DFT results

According to r²SCAN, InAlSi₂S₆ [P1] (metal: Li, role: anode) has an average discharge voltage to a 0.05 V cutoff vs. Li metal of 0.87 V, a Li storage capacity down to 0.05 V of 1801 mAh/g and a volumetric change when discharged against lithium to a 0.05 V cut-off of 149 %.